First-principles data

We ran r2SCAN+rVV10 on Cd5GeBr12 in C2/m and found that its unit cell volume is 1038 Å³, its number of atoms in the cell is 36 and its volume per atom is 28.84 Å³. We ran r2SCAN on Si4GeC3 in Cm and found that its unit cell volume (Z = 2) is 206.3 Å³. When GaAlSb2 in R-3m is calculated with r2SCAN, the unit cell volume (hexagonal axes) is 284.4 Å³ and the number of formula units Z is 3. When WVCN in P2/m is calculated with r2SCAN, the unit cell volume is 75.90 Å³ and the number of formula units Z is 2. We ran r2SCAN on PtSiS in Pca21 and found that its unit cell volume is 196.1 Å³ and its number of atoms in the cell is 12. When wurtzite-stannite Ag2HgSnS4 is calculated with PBEsol, the unit cell volume (Z = 2) is 383.0 Å³ and the volume per atom is 23.94 Å³. We ran HSE06 on CdZn2O3 in Cc and found that its unit cell volume is 317.3 Å³ and its number of formula units Z is 4. When Ba2ScZrS6 in P21/c is calculated with r2SCAN+rVV10, the unit cell volume is 496.8 Å³ and the number of formula units Z is 2. We ran r2SCAN+rVV10 on La4Ge3 in I-43d and found that its unit cell volume is 818.4 Å³, its number of formula units Z is 4 and its volume per atom is 29.23 Å³. When langasite-type La3Ga5ZrO14 is calculated with r2SCAN, the unit cell volume (23 atoms) is 308.4 Å³ and the volume per atom is 13.41 Å³. We ran r2SCAN on Sr4P2ClBr in P2/m and found that its unit cell volume is 248.6 Å³ and its number of formula units Z is 1. When titanium monosulfide in P4/nmm is calculated with r2SCAN+rVV10, the unit cell volume (Z = 2) is 61.80 Å³.